Computed values

WAl (P4/nmm, tetragonal) was studied in Ziman's formula (on r²SCAN's electron-phonon coupling, with PBEsol's spin-orbit correction), where its temperature coefficient of the phonon-limited resistivity at room temperature equals 0.382 % per K.